Calculated properties

According to DFT-r2SCAN, orthorhombic ScNbIr₂Bi₂ (space group Pmn2₁) has an average frequency weighted by the Sc partial VDOS of 216 cm-1, an average frequency weighted by the Nb partial VDOS of 188 cm-1, an average frequency weighted by the Ir partial VDOS of 126 cm-1 and an average frequency weighted by the Bi partial VDOS of 116 cm-1. At the DFT-HSE06 level, Ba2P (space group Fm-3m) shows a lowest q = 0 optical phonon frequency ν_opt (minus sign if imaginary) of 80.63 cm-1. At the r2SCAN + spin-orbit coupling level, BaCaSi (space group P4/nmm) (remark: The undoped crystal's own electrons and holes change the coefficient by 10 μV/K or more up to 10¹⁸ per cm³ at 300 K, up to 10²⁰ at 600 K and up to 10²⁰ at 900 K, and the second set's often at heavier doping and lower temperature too. Those values, of which some even have their sign reversed, hang on the gap, and on giving electrons and holes the same relaxation time. r2SCAN usually makes a gap too narrow. HSE06 gives these bands a gap of 0.44 eV) shows an intrinsic Seebeck coefficient along the a axis at 300 K of -292 uV/K, an intrinsic Seebeck coefficient along the a axis at 600 K of -158 uV/K, an intrinsic Seebeck coefficient along the a axis at 900 K of -120 uV/K, a Seebeck tensor component S_cc at 300 K without doping of -1 uV/K, a Seebeck tensor component S_cc at 600 K without doping of 64 uV/K and a Seebeck tensor component S_cc at 900 K without doping of 156 uV/K. According to DFT-r2SCAN, Hf2NiAs (space group P21/m) has a number of 4p electrons per arsenic atom in filled states of 3.8 and an occupied As 4p band center relative to the Fermi level of -4.52 eV.